DFT results

manganese metagermanate [#161]; PBEsol+U (remark: not the ground state); unit-cell volume (hexagonal axes) 303.6 Å³; number of atoms in the cell 30
MgZr2Co3 [#123]; r2SCAN; unit-cell volume 95.40 Å³; number of formula units Z 1
CsHgGaSe3 [C2/c]; r2SCAN; unit-cell volume 3036 Å³; number of formula units Z 16
Fe5Ir7 [#65]; r2SCAN; unit-cell volume 321.6 Å³; number of atoms in the cell 24
bismuth indate [#62]; HSEsol; unit-cell volume 266.0 Å³; number of atoms in the cell 20
K2CaHfSe4 [#10]; optPBE-vdW; unit-cell volume 226.0 Å³; number of atoms in the cell 8
CuGaI4 [#82]; HSE06; unit-cell volume (Z = 2) 485.0 Å³
cubic lanthanum aluminum oxide [#221]; PBE; unit-cell volume (Z = 1) 55.41 Å³